r²SCAN+U predicts that Ba2CuMgMn2F14 in P-1, #2 has a hole effective mass along the a axis of 7.0 m_0.
r²SCAN+rVV10 gives Tl2AcNpSe4 in P2/m, #10 a hole mass along the b-axis of 0.28 m_0 and a mh* along [101] of 3.5 m_0.